First-principles data

Calculations on GeO2 (I-43m) with HSE06 yield a magnetic moment of 0.00 μB/formula unit.
Calculations on Cd₂ZnSe₃ (Imm2, no. 44) with r²SCANh yield a magnetic moment of 0.00 μB per formula unit.
Calculations on Mg₂V₄B₉ (Cmcm, no. 63) with r2SCAN yield a total magnetic moment per formula unit of 0.00 μB.
Calculations on ScRuSb (R-3m, no. 166) with r2SCAN (remark: the magnetic order is undecided) yield a magnetic moment per formula unit of 0.41 μB.
Calculations on CuHgSi3As5 (P1) with r2SCAN yield a magnetic moment of 0.00 μB per formula unit.
With HSE06, we obtain for GdAuSn (P6₃mc, no. 186) (remark: other calculations of this phase find no net moment) a net magnetic moment of 7.02 μB per formula unit.
With r2SCAN, we obtain for Hf₇B₆CN₂ (Cmmm, no. 65) a total magnetic moment per formula unit of 0.00 μB.
Calculations on CaZnGe₂O₆ (R3, no. 146) with r2SCAN yield a net moment of 0.00 μB per formula unit.
With PBEsol, we obtain for Ru₅Si₃ (Pbam, no. 55) a net magnetic moment per formula unit of 0.00 μB.
Calculations on Mn₆Ni₁₆As₇ (Fm-3m, no. 225) with r2SCAN (remark: the magnetic order is undecided) yield a magnetic moment of 25.82 μB per formula unit.
Calculations on LiPbCrO₄ (Imma, no. 74) with r²SCAN+U yield a magnetic moment per formula unit of 0.00 μB.
Calculations on La₂Ni₁₆Cu (R3m, no. 160) with r2SCAN yield a total spin moment per formula unit of 7.85 μB.